According to AMSET, without screening, in r²SCAN with spin-orbit coupling, Bi6TeO12 (R-3) (temperature: 900, carriers: electrons, doping: 19) has a mobility of electrons at 900 K by AMSET of 1 cm²/(V s), a Seebeck coefficient with 10¹⁹ electrons per cm³ at 900 K by AMSET of -497 μV/K and a peak power factor with electrons at 900 K by AMSET of 2.4 μW/(cm K²).